## rocksalt VN (space group Fm-3m)
r2SCAN meta-GGA results
unit cell volume: 69.24 Å³
number of formula units Z: 4

## ordered Cd0.5Zn0.5S0.5Se0.5 (space group Pmm2)
MACE-MPA-0 (machine-learned potential) results
unit cell volume (4 atoms): 99.37 Å³

## kesterite-type Cu2ZnSnSe4
vdW-DF2 results
unit cell volume: 422.5 Å³
number of formula units Z: 2

## vanadium aluminum boride VAlB4 (space group Immm)
r2SCAN meta-GGA results
unit cell volume: 98.04 Å³
number of atoms in the cell: 12
volume per atom: 8.170 Å³

## In3PAs2 (space group C222_1)
GGA-PBEsol results
unit cell volume: 654.5 Å³
number of formula units Z: 4

## RbSbO2F2 (space group P4/mbm)
HSE06 hybrid DFT results
unit cell volume: 186.2 Å³
number of formula units Z: 2
volume per atom: 15.52 Å³

## In3AlAs4 (space group Pmm2)
GGA-PBEsol results
unit cell volume: 213.5 Å³
number of atoms in the cell: 8

## mercury phosphide HgP2 (space group P4_32_12)
r2SCAN meta-GGA results
unit cell volume: 553.0 Å³
number of formula units Z: 8
volume per atom: 23.04 Å³

## Sc2TiO5 (space group Cmcm)
r2SCAN meta-GGA results
unit cell volume (Z = 4): 399.7 Å³

## ordered Cs1.5Na0.5S (space group P2_1/m)
r²SCAN+rVV10 results
unit cell volume: 405.5 Å³
number of atoms in the cell: 12

## Na2GeN2 (space group C2/m)
HSE06 hybrid DFT results
unit cell volume (Z = 2): 165.1 Å³

## palladium nickel germanide PdNiGe (space group P4/nmm)
SevenNet-0 (machine-learned potential) results
unit cell volume (Z = 2): 83.29 Å³

## Ba4Ru4As3PF4 (space group I4mm)
r2SCAN meta-GGA results
unit cell volume: 649.6 Å³
number of formula units Z: 2

## 1T-VSe2 (space group P-3m1)
PBE+D3 results
unit cell volume (Z = 1): 56.37 Å³

## La5Ga4 intermetallic (space group C2/m)
GGA-PBEsol results
unit cell volume (Z = 2): 481.2 Å³

## potassium sodium palladium hydride KNaPd2H6 (space group Fm-3m)
r2SCAN meta-GGA results
unit cell volume: 398.0 Å³
number of formula units Z: 4

## Ta9Ir (space group C2/m)
r2SCAN meta-GGA results
unit cell volume (Z = 2): 351.3 Å³

## scandium zinc antimonide Sc2ZnSb4 (space group P-4m2)
MS0 results
unit cell volume (7 atoms): 166.2 Å³

## copper aluminum selenide Cu3AlSe4 (space group I-42m)
r2SCAN meta-GGA results
unit cell volume: 335.4 Å³
number of formula units Z: 2

## Sc4FeSeS2 (space group P2/m)
HSE06 hybrid DFT results
unit cell volume (8 atoms): 149.8 Å³
volume per atom: 18.72 Å³

## Ag3CeBi2 intermetallic (space group P-3m1)
PET-OMat-S (machine-learned potential) results
unit cell volume: 151.3 Å³
number of atoms in the cell: 6
volume per atom: 25.22 Å³

## V2O5 (space group P-1)
r2SCAN meta-GGA results
unit cell volume: 88.03 Å³
number of formula units Z: 1

## calcium magnesium antimonide CaMgSb (space group I4/mmm)
SCAN results
unit cell volume: 319.8 Å³
number of atoms in the cell: 12

## Cd3Zn3Se3Te2S (space group Cm)
revPBE results
unit cell volume (Z = 2): 700.7 Å³
volume per atom: 29.19 Å³

## Al3N2P (space group I-4m2)
GGA-PBEsol results
unit cell volume: 158.1 Å³
number of formula units Z: 2

## Mg4Sn3Se5Te2 (space group R3m)
SevenNet-l3i5 (machine-learned potential) results
unit cell volume (hexagonal axes, 42 atoms): 1068 Å³

## ordered RaBe2As1.5P0.5 (space group Amm2)
r2SCAN meta-GGA results
unit cell volume (20 atoms): 404.7 Å³

## Hf4CN3 (space group Pm-3m)
PET-OMat-S (machine-learned potential) results
unit cell volume: 95.04 Å³
number of formula units Z: 1

## CsMn2SbO (space group I4mm)
r²SCAN+rVV10 results
unit cell volume: 232.6 Å³
number of atoms in the cell: 10

## hafnium palladium silicide HfPdSi (space group P-62m)
GGA-PBEsol results
unit cell volume (9 atoms): 142.2 Å³

## tin oxide SnO2 (space group P4_2/nmc)
PET-OMat-S+D3(BJ) (machine-learned potential) results
unit cell volume: 69.94 Å³
number of atoms in the cell: 6
volume per atom: 11.66 Å³

## GaAl5P5As (space group Cm)
r²SCAN+D3(BJ) results
unit cell volume (Z = 2): 494.9 Å³